| Formula | Space group | Functional | Remark | Result |
|---|---|---|---|---|
| monoclinic Pd1 Se6 V2 | C2/m | r²SCAN+D3(BJ) | - | unit-cell volume 357.3 Å³; number of formula units Z 2 |
| CsRbClBr | P4/mmm | DFT-LDA | - | conventional cell volume 152.7 Å³; number of formula units Z 1 |
| tetragonal Cr1 O6 Pt1 Ta1 | P4_2nm | r²SCAN+U | - | unit cell volume (Z = 2) 196.2 Å³ |
| MgZn2Al3Sb3Te3 | Cm | SCAN+rVV10 | - | volume of the conventional unit cell 706.0 Å³; number of formula units Z 2 |
| hexagonal Hf1 Ni2 Sb1 | P6_3/mmc | r²SCAN | - | unit cell volume (Z = 2) 124.1 Å³; volume per atom 15.51 Å³ |
| cubic Ga3 In2 La3 O12 | Ia-3d | r²SCAN | - | volume of the unit cell 2179 Å³; number of atoms in the cell 160; volume per atom 13.62 Å³ |
| thortveitite-type Mn2As2O7 | - | GGA-PBEsol | not the ground state | unit cell volume 274.9 Å³; number of atoms in the cell 22 |
| Heusler Co2TiSn | Fm-3m | PBE+D3 | - | unit-cell volume (16 atoms) 217.9 Å³ |
| monoclinic Au6 Cr1 Pd1 | C2/m | SevenNet-l3i5 (machine-learned potential) | - | conventional cell volume 277.1 Å³; number of formula units Z 2; volume per atom 17.32 Å³ |
| monoclinic Cr1 F5 Sc1 | C2/m | r²SCAN+U+rVV10 | - | conventional cell volume 207.9 Å³; number of formula units Z 2 |
| cubic Ag1 Au1 Hg2 | Fm-3m | GGA-PBE | - | unit cell volume (16 atoms) 326.2 Å³ |
| orthorhombic Pb1 Y1 | Pnma | r²SCAN | - | unit-cell volume 232.1 Å³; number of formula units Z 4 |
| monoclinic Ag1 Cl6 In1 Rb1 | C2 | r²SCAN | - | cell volume V (18 atoms) 563.3 Å³ |
| tetragonal Mo3 Rh2 Ti6 W1 | I4mm | r²SCAN | - | volume of the unit cell 370.0 Å³; number of formula units Z 2 |
| trigonal C2 Ta1 W1 | P3m1 | r²SCAN | - | cell volume 53.40 Å³; number of atoms in the cell 4 |
| KSn2Cl5 | I4/mcm | r²SCAN | - | volume of the unit cell 899.2 Å³; number of formula units Z 4; volume per atom 28.10 Å³ |
| cubic Ir1 Mo3 | Pm-3n | GGA-PBEsol | - | unit cell volume (8 atoms) 120.3 Å³ |
| trigonal As2 Ba1 Zn2 | P-3m1 | vdW-DF-C09 | - | unit cell volume (Z = 1) 118.8 Å³ |
| orthorhombic PdGe | - | GGA-PBEsol | - | conventional cell volume (Z = 4) 130.2 Å³ |
| rhombohedral C1 Cr1 Ge2 Zr2 | R-3m | r²SCAN | - | volume of the conventional unit cell (hexagonal axes) 295.0 Å³; number of atoms in the cell 18; volume per atom 16.39 Å³ |
| tiemannite (HgSe) | - | BEEF-vdW | - | unit cell volume (Z = 4) 255.5 Å³; volume per atom 31.94 Å³ |
| monoclinic C2 Hf1 Ti3 | Pm | GGA-PBEsol | - | unit cell volume (6 atoms) 81.95 Å³ |
| FeMn4Ni4 | I4/mmm | GGA-PBEsol | not the ground state; doubtful | unit-cell volume 183.9 Å³; number of formula units Z 2 |
| hexagonal Al3 Au1 Pt2 Zr3 | P-62m | SOGGA | - | volume of the conventional unit cell (Z = 1) 158.4 Å³ |